According to DFT (PBEsol), Pb3Zn2Se2Te3 (R3m) has a unit cell volume (hexagonal axes) of 807.8 Å³ and a number of atoms in the cell of 30.
According to r2SCAN meta-GGA, triclinic potassium gadolinium double molybdate has a unit cell volume (24 atoms) of 346.1 Å³.
According to r2SCAN meta-GGA, La₃Al₄Ge₂ (P6̄2m) has a unit cell volume of 207.9 Å³ and a number of formula units Z of 1.
According to rigid-ion Morse (force field), ZrSnGe₄Si₂O₁₆ (Cm) has a unit cell volume of 472.2 Å³, a number of formula units Z of 2 and a volume per atom of 9.838 Å³.
At the DFT (PBEsol) level, In₅GaN₆ (P31m) shows a unit cell volume of 176.7 Å³, a number of atoms in the cell of 12 and a volume per atom of 14.73 Å³.
At the r2SCAN meta-GGA level, BaAg₂Sn₃ (P6/mmm) shows a unit cell volume of 162.2 Å³ and a number of atoms in the cell of 6.
According to r2SCAN meta-GGA, rock-salt HfC (Fm-3m) has a unit cell volume of 99.51 Å³ and a number of formula units Z of 4.
According to r2SCAN meta-GGA, Fe₄Ga (I4/m) has a unit cell volume of 121.9 Å³ and a number of formula units Z of 2.
According to DFT (PBEsol), Ce₃SnO₈ (Pm3̄m) has a unit cell volume of 152.2 Å³ and a number of atoms in the cell of 12.
According to DFT (PBE), Cs₃MnBr₅ (I4/mcm) has a unit cell volume of 1531 Å³, a number of atoms in the cell of 36 and a volume per atom of 42.52 Å³.
According to rev-vdW-DF2, ZnAl2Se4 (R-3m) has a unit cell volume (hexagonal axes) of 498.2 Å³ and a number of formula units Z of 3.
According to r²SCAN+U+rVV10, Li₇V₂O₂Cl₉ (P1̄) has a unit cell volume of 331.2 Å³, a number of atoms in the cell of 20 and a volume per atom of 16.56 Å³.